First-principles data

Formula  Symmetry  Method  Result
tetragonal La3In intermetallic  I4/mmm  DFT (r2SCAN)  nearest neighbours (La–In) 3.53 Å; nearest neighbours (La–La) 3.53 Å
rhombohedral K2AuAsI6  R3  r2SCAN+rVV10  nearest neighbours (Au–I) 2.69 Å; nearest neighbours (As–I) 2.74 Å; nearest neighbours (K–I) 3.47 Å
Sr2TiMoO6  Pmmm  r2SCAN+U  nearest neighbours (Ti–O) 1.93 Å; nearest neighbours (Mo–O) 1.95 Å; nearest neighbours (Sr–O) 2.74 Å
FeCo3B4  Pm  DFT (r2SCAN)  nearest neighbours (B–B) 1.82 Å; nearest neighbours (Co–B) 2.07 Å; nearest neighbours (Fe–B) 2.10 Å
tetragonal Cs2MnSnO4 (cesium manganese tin oxide)  I-4  r2SCAN+U  nearest neighbours (Sn–O) 1.96 Å; nearest neighbours (Mn–O) 2.04 Å; nearest neighbours (Cs–O) 3.03 Å
orthorhombic SrPtBi2 intermetallic  Cmmm  r2SCAN+rVV10  nearest neighbours (Pt–Bi) 2.75 Å; nearest neighbours (Sr–Pt) 3.11 Å
tetragonal LaSc2Ir2 intermetallic  I4/mmm  DFT (r2SCAN)  nearest neighbours (Ir–Ir) 2.64 Å; nearest neighbours (Sc–Ir) 2.71 Å; nearest neighbours (La–Ir) 3.32 Å
orthorhombic HfBi2 intermetallic  Fmmm  r2SCAN+rVV10  nearest neighbours (Hf–Bi) 3.04 Å
Mn2CrGeS6  R3  DFT (r2SCAN)  nearest neighbours (Cr–S) 2.40 Å; nearest neighbours (Mn–S) 2.42 Å; nearest neighbours (Ge–S) 2.46 Å
orthorhombic BiGa2SbO8  Cmmm  DFT (r2SCAN)  nearest neighbours (Sb–O) 1.97 Å; nearest neighbours (Ga–O) 1.98 Å; nearest neighbours (Bi–O) 2.05 Å
tetragonal FrIn3 intermetallic  I-4m2  DFT (r2SCAN)  nearest neighbours (In–In) 2.81 Å; nearest neighbours (Fr–In) 4.06 Å; nearest neighbours (Fr–Fr) 4.17 Å
triclinic AgHg2NpO6 (silver mercury neptunium oxide)  P-1  r2SCAN+rVV10  nearest neighbours (Np–O) 1.84 Å; nearest neighbours (Hg–O) 2.02 Å; nearest neighbours (Ag–O) 2.16 Å
CsYMo2O8  P2/c  DFT (r2SCAN)  nearest neighbours (Mo–O) 1.72 Å; nearest neighbours (Y–O) 2.29 Å; nearest neighbours (Cs–O) 3.13 Å
orthorhombic Sc3VC4 (scandium vanadium carbide)  Immm  DFT (r2SCAN)  nearest neighbours (C–C) 1.46 Å; nearest neighbours (V–C) 2.14 Å; nearest neighbours (Sc–C) 2.35 Å
monoclinic Sr2Pb2Cu3CmO8  P2/m  r2SCAN+U  nearest neighbours (Cu–O) 1.87 Å; nearest neighbours (Pb–O) 2.15 Å; nearest neighbours (Cm–O) 2.46 Å; nearest neighbours (Sr–O) 2.60 Å
tetragonal VPd6Sb (vanadium palladium antimonide)  P4/mmm  DFT (r2SCAN)  nearest neighbours (Pd–Pd) 2.74 Å; nearest neighbours (V–Pd) 2.74 Å; nearest neighbours (Pd–Sb) 2.80 Å